HfRhPtSi (I-4m2); PET-OMat-S (machine-learned potential); unit cell volume (Z = 2): 124.7 Å³; volume per atom: 15.59 Å³